First-principles data

r²SCAN gives PtMg₁₁Y in C2/m, #12 (remark: metallic, and in good metals electrons carry most of the heat) a bulk/shear modulus ratio of 1.62, a compressional wave velocity of 5.29 km s⁻¹, a transverse speed of sound of 3.08 km s⁻¹, an average sound speed v_avg of 3.41 km s⁻¹, a characteristic Debye temperature Θ of 363 K and a minimal lattice thermal conductivity (k_min) of 0.81 W/mK.
r²SCAN gives InIrY₂C in P4/mmm, #123 a ⟨q_Bader⟩(Y) of 1.69 e, a ⟨q_Bader⟩(Ir) of -0.85 e, a ⟨q_Bader⟩(In) of -1.08 e and a ⟨q_Bader⟩(C) of -1.44 e.
r²SCAN gives In₃Rh₄Y in P4/mmm, #123 a mean Y Bader volume of 13.2 Å3, a mean Rh Bader volume of 19.2 Å3 and a mean In Bader volume of 15.8 Å3.
r²SCAN gives V3Ru4Si in R-3m an elastic constant C11 of 432 GPa, an elastic constant C12 of 187 GPa, an elastic constant C13 of 177 GPa, an elastic constant C33 of 449 GPa, an elastic constant C44 of 119 GPa and an elastic constant C14 of -10.0 GPa.
r²SCAN+U and HSE06 predicts that lithium iron(III) phosphate in R3̄, #148 has a static k value of 8.9.
r²SCAN gives AgNaO in I4/mmm, #139 an electric field gradient Vzz at Na of -1.82 ×10²¹ V/m², an electric field gradient asymmetry η at the sodium nucleus of 0.56, a magnitude of the Na quadrupole coupling constant of 4.58 MHz, a Na NQR frequency ν_NQR (highest line) of 2.41 MHz, an electric field gradient Vzz at Ag of -20.9 ×10²¹ V/m² and an electric field gradient asymmetry η at the silver nucleus of 0.13.
r²SCAN+rVV10 predicts that CuIn5Se4S4 in P-42m has a modulus of rigidity (G) of 18.8 GPa, a Young's modulus of 48.6 GPa, a lateral contraction ratio ν of 0.29, a density of 4.98 g/cm^3, an inverse volume compressibility of 38.9 GPa and a Ranganathan–Ostoja-Starzewski anisotropy index of 1.3.
HSE06 predicts that TaAmBa₂O₆ in C2/m, #12 has a computed Eg^dir of 3.16 eV.
r²SCAN gives YFe3 in R-3m a ρλ product along the least favorable axis of 29.8 ×10⁻¹⁶ Ω m² and a degree of transport spin polarisation of 67 %.
r²SCAN gives the (110) facet of antimony pentoxide in C2/c, #15 a surface energy σ of 1.11 J/m2.
r²SCAN gives Bi₂YbO₄Br in P4/mmm, #123 an E_hull of 0.0 meV/atom, an energy of cohesion of 4.45 eV/atom, a density of 8.89 g/cm^3 and a ΔEf with SOC of -1.942 eV/atom.
r²SCAN gives Ba3GaN3 in P63/m (at 300 K) a size of cubic forces relative to harmonic forces in per cent for classical thermal motion of 21, a Γ_4ph as a percentage of Γ_total for heat-carrying phonons of 10 and an off-diagonal contribution to lattice thermal conductivity in percent of 10.